{"compound": "orthorhombic Ba5In2P6", "space_group": "Pbam", "method": "r2SCAN+rVV10", "mean Bader charge (Ba) [e]": 1.33, "mean Bader charge (In) [e]": 0.68, "mean Bader charge (P) [e]": -1.34}
{"compound": "ThRhSn", "space_group": "P-62m", "method": "r²SCAN", "electrons per atom (filled shells, Th 6d)": 2.7, "band centre from the Fermi level (filled shells, Th 6d) [eV]": -2.88, "electrons per atom (filled shells, Th 5f)": 0.6, "band centre from the Fermi level (filled shells, Th 5f) [eV]": -2.07, "electrons per atom (filled shells, Rh 4d)": 8.3, "band centre from the Fermi level (filled shells, Rh 4d) [eV]": -2.92}
{"compound": "orthorhombic HoCoSn", "space_group": "Pnma", "method": "r²SCAN", "nearest neighbours (Co–Sn) [Å]": 2.63, "nearest neighbours (Ho–Co) [Å]": 2.94}
{"compound": "cotunnite-type SnCl2", "space_group": "Pnma", "system": "119Sn Mössbauer spectrum", "method": "r2SCAN+rVV10", "isomer shift against CaSnO3 or SnO2 (Sn) [mm/s]": 4.12, "quadrupole splitting (Sn) [mm/s]": 0.72, "field gradient Vzz (Sn) [×10²¹ V/m²]": -8.09, "field gradient's asymmetry (Sn)": 0.67}
{"compound": "tetragonal tungstia", "space_group": "P4/ncc", "system": "Co replacing W, 1 in 8", "method": "BLYP", "remark": "doubtful: it includes the strain energy of another functional's geometry", "substitution energy [eV]": 9.09}
{"compound": "monoclinic palladium(II) selenite", "space_group": "P21/m", "system": "interstitial O", "method": "r2SCAN+rVV10 with HSE06 band edges", "remark": "further charges may be stable", "zero phonon line (electron capture at charge -1) [eV]": 1.09, "relaxation energy (electron capture at charge -1) [eV]": 0.42, "mean phonon energy (electron capture at charge -1) [meV]": 60, "lower bound on the Huang Rhys factor (electron capture at charge -1)": 6.9, "classical barrier to nonradiative capture (electron capture at charge -1) [eV]": 0.27, "emission peak if radiative (electron capture at charge -1) [eV]": 0.67}
{"compound": "hexagonal molybdenum sulfoselenide", "space_group": "P-6m2", "system": "Pm replacing Mo, site 1a at 0 0 0", "method": "r2SCAN+rVV10 with HSE06 band edges", "remark": "further charges may be stable; 4f levels left out", "transition level above valence band (0/-1) [eV]": 0.08, "transition level below conduction band (0/-1) [eV]": 0.91}
{"compound": "AgMgP2O7", "space_group": "C2", "method": "r²SCAN", "electron mass (at 24° from [101]) [m_e]": 5.0, "electron mass (along b) [m_e]": 10, "electron mass (at 2° from [10−1]) [m_e]": 34}
{"compound": "monoclinic Sc5Mg", "space_group": "Cm", "method": "r²SCAN", "shear modulus [GPa]": 28.0, "Young's modulus [GPa]": 71.4, "Poisson ratio": 0.28, "density [g/cm³]": 2.81, "hydrostatic bulk modulus [GPa]": 53.1, "universal anisotropy index": 0.25}
{"compound": "monoclinic Hf2TeO6", "space_group": "P21/c", "method": "r2SCAN+rVV10", "formation energy [eV/atom]": -2.94}
{"compound": "rhombohedral FeCrS3", "space_group": "R3c", "method": "r²SCAN", "calculated band gap [eV]": 0.54}
{"compound": "monoclinic K3VO(CO3)(O2)2", "space_group": "Cm", "method": "r²SCAN", "remark": "without LO-TO splitting", "highest zone-center phonon [cm-1]": 1580}
{"compound": "monoclinic La4SiBiSe2", "space_group": "P2/m", "method": "r2SCAN+rVV10", "states at the Fermi level [per eV per atom]": 0.30}
{"compound": "monoclinic YMo2SbO9", "space_group": "C2/c", "system": "Te replacing Sb, in the growth that favours it most", "method": "r2SCAN with HSE06 band edges", "remark": "further charges may be stable", "formation energy with Fermi level in mid gap [eV]": 0.23}
{"compound": "monoclinic Zn5In2Sn5N12", "space_group": "Pc", "method": "r2SCAN+rVV10", "calculated band gap [eV]": 0.42}
{"compound": "Ti2Ge", "space_group": "P4/nmm", "method": "vdW-DF-cx", "remark": "doubtful: it includes the strain energy of another functional's geometry", "energy relative to the P-62m structure [meV/atom]": 25.67}
{"compound": "rhombohedral La6RhO12", "space_group": "R-3", "method": "r²SCAN", "mean Bader charge (La) [e]": 2.13, "mean Bader charge (Rh) [e]": 1.99, "mean Bader charge (O) [e]": -1.23}
{"compound": "orthorhombic silylsodium", "space_group": "Pnma", "method": "r²SCAN", "energy above hull [meV/atom]": 28, "cohesive energy [eV/atom]": 2.65, "density [g/cm³]": 1.41}
{"compound": "monoclinic Sr2ZnBiN", "space_group": "P21/m", "system": "at 600 K", "method": "r2SCAN+rVV10", "lattice thermal conductivity within one 100 nm grain (a) [W/(m K)]": 0.82, "lattice thermal conductivity within one 100 nm grain (b) [W/(m K)]": 1.2, "lattice thermal conductivity within one 100 nm grain (c) [W/(m K)]": 0.59}
{"compound": "SnSe5", "space_group": "C2/m", "method": "r2SCAN+rVV10", "formation energy [eV/atom]": -0.12}
{"compound": "tetragonal YPuO2Te", "space_group": "I4mm", "method": "r²SCAN", "energy above hull [meV/atom]": 4, "cohesive energy [eV/atom]": 6.14, "density [g/cm³]": 8.24, "formation energy with spin-orbit coupling [eV/atom]": -3.069}
{"compound": "hexagonal TiCoSi", "space_group": "P63mc", "method": "HSE06", "lowest optical phonon at the zone centre (negative if imaginary) [cm⁻¹]": 76.16}
{"compound": "hexagonal trisilicon tetranitride", "space_group": "P63/m", "system": "temperature: 300", "method": "Boltzmann equation in r2SCAN", "mean lattice thermal conductivity at 300 K by the Boltzmann equation in r2SCAN [W/(m K)]": 122.20, "lattice thermal conductivity in r2SCAN at 300 K in the worst direction [W/(m K)]": 51.31, "ratio of the lattice thermal conductivity in r2SCAN at 300 K in the best direction to that in the worst": 5.1, "mean width of the phonons, as a share of their frequency, in r2SCAN at 300 K [%]": 0.2, "share of the lattice thermal conductivity that is tunnelling between modes at 300 K by the Boltzmann equation in r2SCAN [%]": 2.71, "measured": "Si3N4 (β, P63/m): thermal conductivity 0.3 W/(cm K) (ceramic, 298 K, hot-pressed)"}
{"compound": "MgNiGa4O8", "space_group": "R3m", "method": "r2SCAN+U", "electrons per atom (filled shells, O 2p)": 5.0, "band centre from the valence band top (filled shells, O 2p) [eV]": -3.15}
{"compound": "X1-lanthanum monosilicate", "system": "La 3d photoelectron line, reference: fcc lanthanum, in space group 225", "method": "r²SCAN", "initial state part of the shift [eV]": -3.45}
{"compound": "tetragonal Au6Cu", "space_group": "I4/mmm", "method": "HSE06", "calculated band gap [eV]": 0.00}
{"compound": "hexagonal trithallium phosphate", "space_group": "P63", "method": "r²SCAN", "electron effective mass [m_e]": 0.61}
{"compound": "BaPd(111)/Ga4GeO8(001)", "method": "r2SCAN+rVV10", "shortest distance across [Å]": 2.55, "interface dipole [eV]": -3.12}
{"compound": "Ni6Al2B", "space_group": "Fm-3m", "method": "r²SCAN", "states at the Fermi level [per eV per atom]": 0.53}
{"compound": "tetragonal Y4SiS3", "space_group": "I4/mmm", "method": "r²SCAN", "wavelength (dip in reflectance) [nm]": 690, "reflectance (dip in reflectance) [%]": 24}
{"compound": "tetragonal strontium magnesium molybdenum oxide", "space_group": "I4/m", "system": "electrons in the conduction band", "method": "HSE06 + SOC", "Seebeck coefficient at 300 K (doping 1e+18 per cm³) [μV/K]": -628, "Seebeck coefficient at 300 K (doping 1e+19 per cm³) [μV/K]": -431, "Seebeck coefficient at 300 K (doping 1e+20 per cm³) [μV/K]": -241, "Seebeck coefficient at 300 K (doping 1e+21 per cm³) [μV/K]": -97}
{"compound": "orthorhombic TbNpPo4", "space_group": "Imm2", "method": "r2SCAN+rVV10", "electrons per atom (filled shells, Po 6p)": 4.3, "band centre from the Fermi level (filled shells, Po 6p) [eV]": -2.20}